DFT results

Q: What does PET-OMat-S (machine-learned potential) give for Zn2V5Hf3 [#38] (remark: without LO-TO splitting)?
A: The maximum zone-center phonon frequency (no LO-TO splitting) is 265 cm-1.